DFT results

1. (20$\bar{1}$) Ba$_2$Mg$_3$Si$_4$ surface (C2/m), terminated by Mg over Mg and Si: r2SCAN mean tensile surface stress (τ$_{11}$ + τ$_{22}$)/2 0.8 N/m
2. SbF5 (C2/c), (510) surface, ending in F (out of 5 F) over 2 F (out of 5 F), 3 F (out of 5 F), 2 Sb, 4 F (out of 5 F) and 5 F: r2SCAN+rVV10 mean tensile surface stress (τ$_{11}$ + τ$_{22}$)/2 0.0 N/m
3. BaIr2In9 (P6/mmm), (0001) surface, ending in half a plane of In over BaIr2In3: r2SCAN mean tensile surface stress (τ$_{11}$ + τ$_{22}$)/2 -0.1 N/m
4. Ir3Se8 (R-3), (11-20) surface, ending in half a plane of IrSe2 over Se: r2SCAN mean tensile surface stress (τ$_{11}$ + τ$_{22}$)/2 0.6 N/m
5. Sr2GaWO6 (P21/c), (100) surface, ending in half a plane of Ga over O: r2SCAN+U mean tensile surface stress (τ$_{11}$ + τ$_{22}$)/2 0.1 N/m
6. (112) CeRh$_2$P$_2$ surface (P4/nmm), terminated by Rh over P: r2SCAN mean tensile surface stress (τ$_{11}$ + τ$_{22}$)/2 2.2 N/m
7. (100) HfAg surface (P4/nmm), terminated by HfAg over HfAg: r2SCAN mean tensile surface stress (τ$_{11}$ + τ$_{22}$)/2 2.1 N/m
8. Ag2GeO3 (P212121), (010) surface, ending in O over O and AgGe: r2SCAN mean tensile surface stress (τ$_{11}$ + τ$_{22}$)/2 0.3 N/m
9. (110) ordered GeSe$_{0.75}$S$_{0.25}$ surface (Pmn2$_1$), terminated by Se over Ge: r2SCAN mean tensile surface stress (τ$_{11}$ + τ$_{22}$)/2 0.4 N/m
10. (11$\bar{2}$1) LaAg$_3$Al$_2$ surface (P6/mmm), terminated by a half-occupied layer of Ag over LaAg$_2$Al$_2$: r2SCAN mean tensile surface stress (τ$_{11}$ + τ$_{22}$)/2 1.5 N/m
11. trigonal KNaTeO3·3H2O (P31c, No. 159), (10-10) face, a half layer of Te2O2 termination above H: r2SCAN mean tensile surface stress (τ$_{11}$ + τ$_{22}$)/2 0.0 N/m
12. (100) BaTb$_2$S$_4$ surface (Pnma), terminated by Ba over S: r2SCAN+rVV10 (remark: 4f levels left out) mean tensile surface stress (τ$_{11}$ + τ$_{22}$)/2 -0.1 N/m
13. (01$\bar{1}$2) Ca$_2$Pd$_3$Ge surface (R$\bar{3}$m), terminated by a half-occupied layer of PdGe over Ca: r2SCAN mean tensile surface stress (τ$_{11}$ + τ$_{22}$)/2 1.6 N/m
14. (010) α-VIr surface, terminated by a half-occupied layer of V over Ir: r2SCAN mean tensile surface stress (τ$_{11}$ + τ$_{22}$)/2 1.5 N/m
15. HfRh (Pm-3m), (111) surface, ending in half a plane of Hf over Rh: r2SCAN mean tensile surface stress (τ$_{11}$ + τ$_{22}$)/2 2.1 N/m
16. (10$\bar{1}$0) Mo$_2$Ga$_2$C surface (P6$_3$/mmc), terminated by Ga (out of MoGa) over Mo (out of MoGa) and C: r2SCAN mean tensile surface stress (τ$_{11}$ + τ$_{22}$)/2 1.3 N/m
17. (001) CaRh$_2$B$_2$ surface (Fddd), terminated by Rh over CaB$_2$: r2SCAN mean tensile surface stress (τ$_{11}$ + τ$_{22}$)/2 0.8 N/m
18. Hf2Al3 (Fdd2), (010) surface, ending in Al over Hf: r2SCAN mean tensile surface stress (τ$_{11}$ + τ$_{22}$)/2 1.8 N/m
19. (021) Sr$_3$Bi$_2$O surface (Cmcm), terminated by O over Sr: r2SCAN+rVV10 mean tensile surface stress (τ$_{11}$ + τ$_{22}$)/2 0.5 N/m
20. (001) Sm$_3$Os surface (Pnma), terminated by Os over Sm: r2SCAN mean tensile surface stress (τ$_{11}$ + τ$_{22}$)/2 -0.4 N/m